When tetragonal Ag3SnY4 (space group I4/mmm, No. 139) is calculated with r²SCAN, the unit cell volume is 394.2 Å³, the number of atoms in the cell is 16 and the volume per atom is 24.64 Å³.
We ran r²SCAN on TlBO2 (space group R-3c) and found that its unit cell volume (hexagonal axes) is 1128 Å³, its number of formula units Z is 18 and its volume per atom is 15.66 Å³.